Q: What does DFT-HSE06 give for Y4RuCo [I422]?
A: The conventional cell volume is 287.1 Å³ and the number of atoms in the cell is 12.

Task: estimate the MACE-MPA-0 (machine-learned potential) result for In4ZnMgO8 [#216].
Answer: volume of the conventional unit cell (56 atoms) 738.5 Å³

Q: What does RPBE give for α-germanium monoselenide [#62] (remark: it relaxed far from the starting structure)?
A: The conventional cell volume is 294.5 Å³, the number of atoms in the cell is 8 and the volume per atom is 36.81 Å³.

Task: estimate the DFT-r2SCAN result for CaPdO3 [Cmcm].
Answer: conventional cell volume 225.5 Å³ and number of atoms in the cell 20

Q: What does HSEsol give for ZnCdSiTe4 [#82]?
A: The volume of the conventional unit cell (Z = 2) is 441.1 Å³.

Q: What does MACE-MPA-0 (machine-learned potential) give for Li2InAlS2Se2 [P1]?
A: The volume of the conventional unit cell is 187.4 Å³ and the number of formula units Z is 1.

Q: What does DFT-PBEsol give for NiNbSi2 [#129]?
A: The cell volume V (8 atoms) is 108.2 Å³.

Q: What does SevenNet-l3i5 (machine-learned potential) give for Cr3Si-type PtMo3?
A: The unit cell volume is 126.6 Å³ and the number of formula units Z is 2.

Task: estimate the r2SCAN+rVV10 result for W3Ba5Li2O15 [#186].
Answer: unit-cell volume (50 atoms) 674.5 Å³

Q: What does DFT-r2SCAN give for CuNi4Hf [#216]?
A: The volume of the unit cell (24 atoms) is 292.8 Å³.

Q: What does DFT-r2SCAN give for Ga2PAs [#11]?
A: The volume of the conventional unit cell (8 atoms) is 173.4 Å³.

Task: estimate the DFT-r2SCAN result for HfTaCS [P-6m2].
Answer: unit cell volume 113.3 Å³ and number of atoms in the cell 8

Task: estimate the r2SCAN+U result for FeCoCa2O6 [#2].
Answer: conventional cell volume 106.4 Å³, number of formula units Z 1 and volume per atom 10.64 Å³

Q: What does DFT-PBEsol give for Pb2MgSn3Se6 [C2/m]?
A: The volume of the unit cell (Z = 2) is 631.6 Å³.

Task: estimate the DFT-r2SCAN result for PtFe2Ni [R-3m].
Answer: cell volume (hexagonal axes) 153.4 Å³, number of atoms in the cell 12 and volume per atom 12.79 Å³

Task: estimate the DFT-PBEsol result for calcite-type indium orthoborate.
Answer: volume of the conventional unit cell (hexagonal axes) 315.4 Å³, number of atoms in the cell 30 and volume per atom 10.51 Å³

Task: estimate the PET-OMAD-S+D3(BJ) (machine-learned potential) result for Bi2Sb2Se3Te3 [Pm].
Answer: cell volume (10 atoms) 279.8 Å³

Q: What does DFT-PBE give for AgCo2Ho2 [#127]?
A: The volume of the unit cell is 187.6 Å³ and the number of formula units Z is 2.

Q: What does DFT-r2SCAN give for GaFe8 [#148]?
A: The volume of the unit cell (hexagonal axes) is 321.6 Å³ and the number of atoms in the cell is 27.

Q: What does MACE-MPA-0 (machine-learned potential) give for Ga2O6BrCl [#160] (remark: doubtful: it relaxed to a cell whose proportions differ from the given one's by over 8%)?
A: The unit-cell volume (hexagonal axes) is 574.1 Å³ and the number of atoms in the cell is 30.

Q: What does r2SCAN+rVV10 give for HfAg2K2S4 [#21]?
A: The conventional cell volume is 462.8 Å³ and the number of formula units Z is 2.

Q: What does DFT-r2SCAN give for Al3CuAg [#107]?
A: The unit-cell volume (10 atoms) is 150.8 Å³.

Q: What does DFT-r2SCAN give for Ru4MnV3 [#47]?
A: The cell volume (Z = 1) is 107.5 Å³.

Q: What does mBEEF give for ScRbC2O6 [#148]?
A: The cell volume (hexagonal axes) is 419.9 Å³ and the number of formula units Z is 3.